Computed values

| Compound | Space group | Functional | Result |
|---|---|---|---|
| MoN$_2$Zr | #164 | TPSS | unit cell volume 44.56 Å³; number of atoms in the cell 4; volume per atom 11.14 Å³ |
| Cs$_2$SiTe$_3$ | #12 | r²SCAN | unit cell volume 1107 Å³; number of formula units Z 4; volume per atom 46.12 Å³ |